{"compound": "Y4NiPd3", "space_group": "#6", "method": "DFT (r2SCAN)", "ρ × λ (worst axis) [×10⁻¹⁶ Ω m²]": 22.8}
{"compound": "Ba2Ni3", "space_group": "#164", "method": "r²SCAN+rVV10", "specific surface energy of the easiest face in its most favourable termination [J/m2]": 0.34, "work function Φ for the most stable facet and termination [eV]": 2.80}
{"compound": "Rb4Re6S13", "space_group": "#15", "method": "r²SCAN+rVV10", "me* at 11° from [10−1] [m_0]": 1.2, "me* along b [m_0]": 2.5, "me* at 10° from [101] [m_0]": 2.9}
{"compound": "Mo3CrRh11Pt", "space_group": "#38", "method": "DFT (PBEsol)", "B0 [GPa]": 295}
{"compound": "SrCu2GeSe4", "space_group": "#40", "method": "r²SCAN+SOC", "valence-band spin splitting Δv [meV]": 0.00, "spin-splitting coefficient αVB [eV Å]": 0.08, "conduction-band spin splitting [meV]": 0.00}
{"compound": "EuCN2 (europium carbodiimide)", "space_group": "#62", "method": "r²SCAN shifted to the HSE06 gap", "n(0)": 2.07, "ion-clamped dielectric constant": 4.28, "n at 589 nm": 2.24, "optical anisotropy Δn in the long-wavelength limit": 0.336, "Δn(589 nm)": 0.340, "E_onset (direct absorption, α = 1/μm) [eV]": 2.65}
{"compound": "V8C3N2", "space_group": "C2/m", "method": "DFT (r2SCAN)", "mean Bader charge on vanadium atoms [e]": 1.11, "mean Bader charge on carbon atoms [e]": -1.80, "mean Bader charge on nitrogen atoms [e]": -1.72}
{"compound": "HfZr3Se6Te2", "space_group": "#156", "method": "mBEEF", "calculated energy gap [eV]": 0.0}
{"compound": "AgMnO3", "space_group": "#65", "method": "r²SCAN+U", "interband ε2 at 3 eV": 8.8, "interband ε2 at 5 eV": 5.4}
{"compound": "C15 LaNi2", "method": "DFT (r2SCAN)", "average second-order on-site IFC of La atoms [N/m]": 83, "average second-order on-site IFC of Ni atoms [N/m]": 81}
{"compound": "C (carbon)", "space_group": "#227", "system": "Be_C", "method": "hybrid DFT (HSE06)", "remark": "another spin is within 0.1 eV", "net spin moment at charge 0 [Bohr magnetons]": 2}
{"compound": "HfTe3 (hafnium tritelluride)", "space_group": "#11", "method": "r²SCAN+rVV10", "net magnetization [μ_B/atom]": 0.0}
{"compound": "CaGeSe2", "space_group": "#11", "method": "r²SCAN+rVV10", "electron effective mass mn* (density of states) [m_0]": 0.87, "NC (300 K) [cm^-3]": 2e+19, "splitting between the lowest and second-lowest conduction bands [eV]": 0.21, "hole effective mass [m_0]": 0.31, "mh* (DOS) [m_0]": 1.1, "hole effective density of states (Nv) at room temperature [cm^-3]": 3.1e+19}
{"compound": "Sr8P5F", "space_group": "#82", "method": "r²SCAN+rVV10", "electron effective mass m* [m_0]": 0.40}
{"compound": "Sr4SeS3", "space_group": "#123", "method": "r²SCAN+rVV10", "G [GPa]": 34.6, "Young modulus [GPa]": 85.0, "Poisson's ratio ν": 0.23, "mass density [g/cm^3]": 3.89, "bulk modulus [GPa]": 52.1, "elastic anisotropy index Aᵁ": 0.60}
{"compound": "NbRu(111)/PdP2O6(210) interface", "method": "r²SCAN+rVV10", "shortest interatomic distance across the interface [Å]": 2.03, "interface dipole Δ [eV]": -3.58}
{"compound": "monoclinic zirconia", "system": "In_Zr", "method": "DFT (r2SCAN)", "(0/-1) thermodynamic transition level above the valence band edge [eV]": 0.08}
{"compound": "Nb3Zn3N", "space_group": "#227", "system": "neutral v_Zn, Zn-rich chemical potential, lattice site 16c, frac. coords. [0, 0, 0]", "method": "DFT (r2SCAN)", "formation energy E_f [eV]": 1.9}
{"compound": "Ca2LaAg2Ge2", "space_group": "#166", "method": "DFT (r2SCAN)", "atomic volume [Å^3/atom]": 24}
{"compound": "FeSeO4", "space_group": "Cmcm", "method": "r²SCAN+U", "single-crystal elastic constant C44 [GPa]": 46.5, "single-crystal elastic constant C55 [GPa]": 45.1, "single-crystal elastic constant C66 [GPa]": 31.9}
{"compound": "AsS2", "space_group": "#4", "system": "at T = 300 K", "method": "r²SCAN+rVV10", "κL ∥ a (within one 100 nm grain) [W m⁻¹ K⁻¹]": 1.3, "phonon thermal conductivity in the b direction inside one 100 nm grain [W m⁻¹ K⁻¹]": 0.87, "c-axis κph within one 100 nm crystallite [W m⁻¹ K⁻¹]": 1.5}
{"compound": "HgIn4P4S", "space_group": "#160", "system": "v_Hg", "method": "r²SCAN+rVV10 with HSE06 band edges", "(+2/-1) thermodynamic transition level above the valence band edge [eV]": 0.34, "(+2/-1) thermodynamic transition level below the conduction band edge [eV]": 0.83, "(-1/-2) thermodynamic transition level above the valence band edge [eV]": 0.54, "(-1/-2) thermodynamic transition level below the conduction band edge [eV]": 0.63}
{"compound": "Ta3S5", "space_group": "#1", "method": "DFT (r2SCAN)", "mean Bader atomic volume of tantalum [Å³]": 13.0, "mean Bader atomic volume of sulfur [Å³]": 21.2}
{"compound": "bilayer with PtSeTe on top of MoxW1−xSe2 (x = 0.5)", "method": "r²SCAN+rVV10", "interlayer binding energy per unit area [meV/Å^2]": 15.86, "van der Waals gap [Å]": 3.663, "interface dipole Δ [eV]": -0.076}